Calculated properties

tetragonal MnFeAs [P4/nmm], neutral Fe vacancy, Fe-rich | r²SCAN | change of net moment: -2.9 μB
tetragonal calcium acetylide [I4/mmm], neutral Ca monovacancy, Ca-rich | r²SCAN | change of net moment: 0.0 μB
orthorhombic Al1 Ge1 O5 Y1 [Pbam], neutral Ge monovacancy, Ge-rich | r²SCAN | change of net moment: 0.0 μB
monoclinic Fe2 O5 Te1 [P21/c], neutral Fe monovacancy, site 4e at 0.18 0.04 0.09, Fe-rich | r²SCAN+U | change of net moment: 4 μB
monoclinic Ba2 O4 V1 [P21/c], neutral Ba monovacancy, site 4e at 0.32 0.66 0.58, Ba-rich | r²SCAN+U | change of net moment: -2 μB